Crystal  Space group  System  experimental value  Method  Result
sodium fluoride Na14F13  Fm-3m  -  -  an independent-particle absorption spectrum (r2SCAN, shifted to HSE06's gap)  optical birefringence at 589 nm 0.000
rubidium cadmium antimonide RbCdSb  P-6m2  -  -  an independent-particle absorption spectrum (r2SCAN+rVV10, shifted to HSE06's gap)  optical birefringence at 589 nm 1.231; index of refraction at 589 nm 3.29; calculated blueshift of the optical absorption onset from the electronic band gap 0.15 eV
cadmium chloride  R-3m  -  refractive index = 1.714 (at 589 nm, least principal value)  an independent-particle absorption spectrum (r2SCAN+rVV10, shifted to HSE06's gap)  optical birefringence at 589 nm 0.043; index of refraction at 589 nm 1.88; calculated blueshift of the optical absorption onset from the electronic band gap 0.25 eV
nickel scandium chloride NiSc6Cl10  P-1  -  -  an independent-particle absorption spectrum (r2SCAN+rVV10, shifted to HSE06's gap)  optical birefringence at 589 nm 0.422; index of refraction at 589 nm 1.87; calculated blueshift of the optical absorption onset from the electronic band gap 0.11 eV
magnesium molybdenum nitride Mg3MoN4  Pmn21  -  -  an independent-particle absorption spectrum (r2SCAN, shifted to HSE06's gap)  optical birefringence at 589 nm 0.032; index of refraction at 589 nm 2.37; calculated blueshift of the optical absorption onset from the electronic band gap 0.07 eV
rubidium platinum sulfide Rb2Pt3S4  Fmmm  -  -  an independent-particle absorption spectrum (r2SCAN+rVV10, shifted to HSE06's gap)  optical birefringence at 589 nm 0.074; index of refraction at 589 nm 2.72; calculated blueshift of the optical absorption onset from the electronic band gap 0.20 eV
In2Se2S  Cc  gap: own, wavelength: 589, thickness: 500  -  GGA-PBEsol  optical birefringence at 589 nm 0.071
PtSi3P2  P1  -  -  an independent-particle absorption spectrum (r2SCAN+rVV10, shifted to HSE06's gap)  optical birefringence at 589 nm 0.784; index of refraction at 589 nm 5.04; calculated blueshift of the optical absorption onset from the electronic band gap 0.76 eV
Mg2P2Se6  R-3  -  -  an independent-particle absorption spectrum (r2SCAN, shifted to HSE06's gap)  optical birefringence at 589 nm 0.441; index of refraction at 589 nm 2.59; calculated blueshift of the optical absorption onset from the electronic band gap 0.48 eV
ZnP2S3  P-1  -  -  an independent-particle absorption spectrum (r2SCAN+rVV10, shifted to HSE06's gap)  optical birefringence at 589 nm 0.434; index of refraction at 589 nm 2.62; calculated blueshift of the optical absorption onset from the electronic band gap 0.07 eV
Ca2SbI  R-3m  gap: own, wavelength: 589, thickness: 500  -  r2SCAN+rVV10  optical birefringence at 589 nm 0.212
cesium gold sulfide CsAuS  Cmcm  -  -  an independent-particle absorption spectrum (r2SCAN+rVV10, shifted to HSE06's gap)  optical birefringence at 589 nm 0.416; index of refraction at 589 nm 2.24; calculated blueshift of the optical absorption onset from the electronic band gap 0.30 eV
Sn2SbSF5  Pm  -  -  an independent-particle absorption spectrum (r2SCAN, shifted to HSE06's gap)  optical birefringence at 589 nm 0.337; index of refraction at 589 nm 2.10; calculated blueshift of the optical absorption onset from the electronic band gap 0.02 eV
Br2ClF  P21/m  -  -  an independent-particle absorption spectrum (r2SCAN+rVV10, shifted to HSE06's gap)  optical birefringence at 589 nm 0.994; index of refraction at 589 nm 2.19; calculated blueshift of the optical absorption onset from the electronic band gap 0.30 eV
wurtz-stannite copper zinc silicon sulfide  -  -  -  an independent-particle absorption spectrum (r2SCAN, shifted to HSE06's gap)  optical birefringence at 589 nm 0.091; index of refraction at 589 nm 2.62; calculated blueshift of the optical absorption onset from the electronic band gap 0.27 eV
barium mercury sulfide BaHgS2  R-3m  -  -  an independent-particle absorption spectrum (r2SCAN+rVV10, shifted to HSE06's gap)  optical birefringence at 589 nm 0.506; index of refraction at 589 nm 2.06; calculated blueshift of the optical absorption onset from the electronic band gap 0.65 eV